Calculations on Al4NiPt2Ru (space group Cmmm) with BLYP yield a DOS within ~0.2 eV of EF of 0.347 states/eV per atom.

Calculations on CHf2Sn MAX phase (+4.5% shear strain between [1-100] and [0001]) with DFT-PBEsol yield a DOS within ~0.2 eV of EF of 0.380 states/eV per atom, a strain energy of 11.31 meV atom⁻¹ and a shear stress σs of 4.638 GPa.

With LDA (VWN), we obtain for AlCuRu2 (space group P4/mmm) a DOS within ~0.2 eV of EF of 0.831 states/eV per atom.

Calculations on C3PbSi3Sn (space group Pm) (+2% biaxial strain in the (001) plane) with DFT-r2SCAN yield a DOS within ~0.2 eV of EF of 0.288 states/eV per atom, a strain energy of 8.722 meV atom⁻¹ and a mean in-plane normal stress in the tension-positive convention of 4.316 GPa.

With DFT-PBEsol, we obtain for FeMnZn4 (space group Immm) a DOS within ~0.2 eV of EF of 0.556 states/eV per atom, a spin polarization near the Fermi level of -43.09 %, a G_VRH of 67.93 GPa, a Young's modulus (Voigt–Reuss–Hill average) of 172.5 GPa, a maximum local spin moment of 3.180 Bohr magnetons and an isotropic Poisson ratio (VRH) of 0.270.

Calculations on BaBiF6 (space group R-3m) (at 8 GPa) with DFT (LDA) yield a DOS within ~0.2 eV of EF of 0.385 states/eV per atom.

With DFT-r2SCAN, we obtain for Al6CoPt2Ru (space group P3m1) a DOS within ~0.2 eV of EF of 0.551 states/eV per atom, a G_VRH of 73.14 GPa, a Young's modulus (Voigt–Reuss–Hill average) of 190.7 GPa, an elastic constant C11 of 251.8 GPa, an elastic constant C12 of 112.2 GPa and an elastic constant C13 of 109.3 GPa.

Calculations on Al3Fe5 (space group Cmmm) (+0.75% uniaxial strain along [001]) with DFT-HSE06 (remark: doubtful: the cells may be in different spin or electronic states, so their differences needn't come from the stated change) yield a DOS within ~0.2 eV of EF of 0.287 states/eV per atom, a spin polarization near the Fermi level of -17.31 % and a maximum local spin moment of 2.925 Bohr magnetons.

Calculations on Fe4Ga4N (space group I4/mmm) with DFT-HSE06 (remark: doubtful) yield a DOS within ~0.2 eV of EF of 0.163 states/eV per atom, a spin polarization near the Fermi level of 19.18 % and a maximum local spin moment of 2.760 Bohr magnetons.

Calculations on OSbTaY (space group P4/nmm) with DFT-PBEsol yield a DOS within ~0.2 eV of EF of 0.554 states/eV per atom.

Calculations on TiNi2Si2 (space group I4/mmm) with DFT-PBEsol yield a DOS within ~0.2 eV of EF of 0.765 states/eV per atom, a G_VRH of 68.01 GPa, a Young's modulus (Voigt–Reuss–Hill average) of 181.3 GPa, an elastic constant C11 of 221.9 GPa, an elastic constant C12 of 141.4 GPa and an elastic constant C13 of 154.6 GPa.

With DFT (LDA), we obtain for AtO2V (space group Cmcm) a DOS within ~0.2 eV of EF of 0.398 states/eV per atom, a spin polarization near the Fermi level of 48.93 % and a maximum local spin moment of 0.925 Bohr magnetons.

With DFT-r2SCAN, we obtain for AgCrTe2 (space group R-3m) a DOS within ~0.2 eV of EF of 0.073 states/eV per atom, a spin polarization near the Fermi level of 87.04 % and a maximum local spin moment of 3.259 Bohr magnetons.

Calculations on CaPdAl2Ge (space group I4mm) with optB86b-vdW yield a DOS within ~0.2 eV of EF of 0.257 states/eV per atom.

With r²SCAN-L, we obtain for CuInPd2 (space group I4/mmm) a DOS within ~0.2 eV of EF of 0.247 states/eV per atom and an average electron speed at the Fermi level of 10.21 10⁵ m/s.

Calculations on simple cubic As with PBEsol+SOC yield a DOS within ~0.2 eV of EF of 0.427 states/eV per atom and an average electron speed at the Fermi level of 16.13 10⁵ m/s.

With BLYP, we obtain for SeV (space group P63/mmc) (+2% uniaxial strain along [0001]) (remark: not the ground state) a DOS within ~0.2 eV of EF of 0.587 states/eV per atom, an average electron speed at the Fermi level of 1.888 10⁵ m/s, a spin polarization near the Fermi level of 66.62 %, a maximum local spin moment of 2.813 Bohr magnetons, a strain energy of 1.136 meV atom⁻¹ and a uniaxial tensile stress (negative in compression) of 1.453 GPa.

Calculations on As3GaPSb3 (space group R3m) (on the lattice of In3GaPAs3) with DFT-PBEsol yield a DOS within ~0.2 eV of EF of 0.405 states/eV per atom.

With LAK, we obtain for Au2CaGa2Sr (space group P-3m1) (+1.5% uniaxial strain along [1-100], other dimensions held) a DOS within ~0.2 eV of EF of 0.475 states/eV per atom.

Calculations on rocksalt ScSe (-1% biaxial strain in the (001) plane) with GW (G0W0@PBEsol) yield a DOS within ~0.2 eV of EF of 0.548 states/eV per atom and an average electron speed at the Fermi level of 7.345 10⁵ m/s.

With DFT-r2SCAN, we obtain for TaNbCu3In3 (space group P4mm) a DOS within ~0.2 eV of EF of 0.478 states/eV per atom.

Calculations on Ti2VAu (space group Ama2) with vdW-DF3-opt1 yield a DOS within ~0.2 eV of EF of 0.819 states/eV per atom and an E − E(P42/mmc) of -11.53 meV atom⁻¹.

Calculations on the (010) surface of CaPtAl (space group Pbcm) (11.3 Å film) with DFT-HSE06 (remark: doubtful) yield a DOS within ~0.2 eV of EF of 0.334 states/eV per atom.